Calculated properties

| Compound | Space group | Method | Remark | Result |
|---|---|---|---|---|
| Ti6Sn2O (titanium tin oxide) | Fm-3m, no. 225 | PBEsol+DMFT | - | Sommerfeld parameter γ 48.627 mJ/(mol K²) |
| intermetallic La2Pd2Cu | Immm, no. 71 | r2SCAN | - | energy above the hull (EAH) 68 meV/atom; E_coh per atom 4.61 eV/atom; density of states at the Fermi level 0.75 per eV per atom; γ_bare 8.85 mJ/(mol K²); density 8.26 g/cm³ |
| AuIn2 phase | - | r2SCAN | - | volume change vs. the unreacted elements 1.14 %; formation enthalpy -90.3 kJ/mol; energy above competing phases -57 kJ/mol |
| Mg5Pd4Zn | P4/mmm | r2SCAN | - | energy above the hull (EAH) 17 meV/atom; E_coh per atom 3.24 eV/atom; density of states at the Fermi level 0.31 per eV per atom; γ_bare 7.3 mJ/(mol K²); density 6.36 g/cm³ |
| intermetallic PdAgGa2 | C2/m, no. 12 | PET-MAD, harmonic, on a structure that the potential relaxed and DFT didn't | - | ω_upper/ω_lower of the lowest phonon gap (MLIP, 1 if none) 1; EZP (ML potential) 22.6 meV/atom; vibrational entropy at 298 K from a machine-learning potential 165.2 J/(mol K) |
| Sc3RhSi3 | C2/m | r2SCAN | - | energy above the hull (EAH) 18 meV/atom; E_coh per atom 5.50 eV/atom; density of states at the Fermi level 0.48 per eV per atom; γ_bare 7.84 mJ/(mol K²); density 4.40 g/cm³ |
| intermetallic NbWAl10 | P312, no. 149 | PBEsol+DMFT | - | Sommerfeld parameter γ 6.04 mJ/(mol K²) |
| intermetallic LaCuSn | F-43m, no. 216 | PBEsol | - | wavenumber of the lowest-lying optical phonon at the Brillouin zone centre (negative if imaginary) 136.0 cm^-1; directionally averaged linear coefficient of thermal expansion (CTE) at 300 K 12.32 10⁻⁶/K; overall Grueneisen parameter (T = 300 K) 1.645; Cp at 300 K 74.37 J/(mol K); entropy (298.15 K) 121.83 J/(mol K) |
| Ni2RhCu | I4/mmm | r2SCAN | - | energy above the hull (EAH) 39 meV/atom; E_coh per atom 4.62 eV/atom; density of states at the Fermi level 0.96 per eV per atom; γ_bare 9.08 mJ/(mol K²); density 10.08 g/cm³ |
| Sr5As2P6 | C2/m | r²SCAN+rVV10 | - | constant-volume heat capacity at 50 K 92 J/(mol K); constant-volume heat capacity at 100 K 191 J/(mol K); constant-volume heat capacity at 200 K 272 J/(mol K); constant-volume heat capacity at 298 K 298 J/(mol K); constant-volume heat capacity at 600 K 317 J/(mol K); constant-volume heat capacity at 1000 K 321 J/(mol K) |
| intermetallic MoRh2Zn | I4/mmm, no. 139 | PBEsol+DMFT | - | Sommerfeld parameter γ 7.420 mJ/(mol K²) |
| V3Mn4Ge (vanadium manganese germanide) | R-3m, no. 166 | PBEsol+DMFT | - | Sommerfeld parameter γ 41.824 mJ/(mol K²) |
| TaV2AuN (tantalum vanadium gold nitride) | P4/mmm, no. 123 | r2SCAN | - | energy above the hull (EAH) 20 meV/atom; E_coh per atom 5.80 eV/atom; density of states at the Fermi level 0.53 per eV per atom; γ_bare 6.20 mJ/(mol K²); density 11.98 g/cm³; formation energy per atom including spin-orbit coupling -0.722 eV/atom |
| glassy Y–Hf–Al–O (14.7 at.% Y, 11.7 at.% Hf, 11.3 at.% Al and 62.3 at.% O) | - | r²SCAN+rVV10 | a learned potential made the glass | vibrational contribution to the entropy at 300 K 2.27 k_B per atom; zero-point vibrational energy 70.8 meV/atom |
| intermetallic Nb3WMo8 | Immm, no. 71 | r2SCAN | - | energy above the hull (EAH) 0.0 meV/atom; E_coh per atom 6.12 eV/atom; density of states at the Fermi level 0.50 per eV per atom; γ_bare 14.2 mJ/(mol K²); density 10.52 g/cm³; formation energy per atom including spin-orbit coupling -0.093 eV/atom |
| KYBeF6 (potassium yttrium beryllium fluoride) | P2_1/m, no. 11 | r2SCAN | - | constant-volume heat capacity at 50 K 38.7 J/(mol K); constant-volume heat capacity at 100 K 92.7 J/(mol K); constant-volume heat capacity at 200 K 153.0 J/(mol K); constant-volume heat capacity at 298 K 180.9 J/(mol K); constant-volume heat capacity at 600 K 210.6 J/(mol K); constant-volume heat capacity at 1000 K 218.7 J/(mol K) |